DFT results

[PBE+U] Eu2Re3B6 (space group #15): unit cell volume = 549.6 Å³, number of atoms in the cell = 44, volume per atom = 12.49 Å³
[r²SCAN] MgV10Cu7 (space group Amm2): unit cell volume (Z = 2) = 470.5 Å³
[HSE] Li2Tc2N3H (space group P63/mmc): unit cell volume (Z = 2) = 142.7 Å³
[r²SCAN+rVV10] BaAu2Si (space group #160): cell volume (hexagonal axes) = 296.8 Å³, number of atoms in the cell = 12
[rev-vdW-DF2] Co2Si (space group #194): cell volume V (6 atoms) = 63.12 Å³, volume per atom = 10.52 Å³
[r²SCAN] Tc2AlSi2 (space group #139): volume of the unit cell (10 atoms) = 132.0 Å³
[WC] BaMgAg (space group #139): conventional cell volume (Z = 4) = 361.8 Å³
[HISS] Pt8AgAu (space group #10): unit-cell volume (Z = 1) = 154.0 Å³
[PET-OMat-S (machine-learned potential)] Ni4InBi (space group F-43m): volume of the conventional unit cell = 358.1 Å³, number of atoms in the cell = 24, volume per atom = 14.92 Å³
[PET-OMAD-S (machine-learned potential)] β-MoGe2 (space group I4/mmm): cell volume V (6 atoms) = 88.82 Å³
[SevenNet-l3i5 (machine-learned potential)] Ta2CrC3 (space group #12): unit cell volume = 251.3 Å³, number of atoms in the cell = 24
[MS1] Ca3Cu3As2Sb (space group P-62m): cell volume (9 atoms) = 178.6 Å³, volume per atom = 19.84 Å³
[GGA-PBE] Cu: cell volume V = 48.02 Å³, number of atoms in the cell = 4
[PBE0] IrInS4 (space group #10): unit cell volume = 116.0 Å³, number of atoms in the cell = 6, volume per atom = 19.33 Å³
[GGA-PBE] Cs2PdC2 (space group P-3m1): unit cell volume = 152.0 Å³, number of formula units Z = 1
[vdW-DF] MgCd2Hg2Se5 (space group #119): unit cell volume = 634.1 Å³, number of formula units Z = 2, volume per atom = 31.70 Å³
[PET-MAD-S 1.6 (machine-learned potential)] Ba2YPaO6 (space group #225): unit cell volume = 680.2 Å³, number of atoms in the cell = 40
[GGA-PBEsol] η-Cu2In (space group P63/mmc): cell volume V (Z = 2) = 88.03 Å³
[GGA-PBEsol] Ta4CrMn (space group #123): unit-cell volume = 92.24 Å³, number of formula units Z = 1
[GFN1-xTB (tight binding)] SiC (space group #44): conventional cell volume (8 atoms) = 97.05 Å³, volume per atom = 12.13 Å³
[GGA-PBE] pyrite-type PtAs2: unit-cell volume = 222.7 Å³, number of atoms in the cell = 12
[r²SCAN+rVV10] CdBiSb (space group #156): unit cell volume = 87.36 Å³, number of atoms in the cell = 3
[GGA-PBEsol] Sc2FeCuCo4C2 (space group I4/mmm): conventional cell volume (20 atoms) = 217.6 Å³
[BEEF-vdW] NbMo4Si (space group #38): cell volume V = 187.6 Å³, number of formula units Z = 2, volume per atom = 15.63 Å³
[GGA-PBEsol] WMoO4 (space group P2/c): conventional cell volume (12 atoms) = 129.5 Å³
[r²SCAN] CrCoNi2 (space group #119): cell volume V (Z = 2) = 88.08 Å³
[DFT-LDA] YIr3Si2 (space group #191): unit cell volume = 94.52 Å³, number of atoms in the cell = 6, volume per atom = 15.75 Å³
[PBE+U] EuCd3Zn8 (space group #141): unit cell volume = 896.6 Å³, number of formula units Z = 4
[r²SCAN] La2Fe2O3S2 (space group I4/mmm): cell volume V (Z = 2) = 292.1 Å³, volume per atom = 16.23 Å³
[PET-OMAD-S (machine-learned potential)] V7Rh (space group Im-3m): cell volume = 207.0 Å³, number of formula units Z = 2
[r²SCAN+U] MnScO3 (space group #146): volume of the conventional unit cell (hexagonal axes, 30 atoms) = 328.5 Å³
[GGA-PBE] BaZnF4 (space group #36): volume of the unit cell (Z = 4) = 375.8 Å³, volume per atom = 15.66 Å³